DFT results

| Compound | Symmetry | Functional | Result |
|---|---|---|---|
| KMnHfS3 | Cmcm | r²SCAN | Mn 3d PDOS at E_F (states/eV/Mn atom) 0.37; Hf 5d PDOS at E_F (states/eV/Hf atom) 0.64; S 3p PDOS at E_F (states/eV/S atom) 0.047 |
| ZrWRe2N6 | Ama2 | r²SCAN | formation energy -0.76 eV per atom |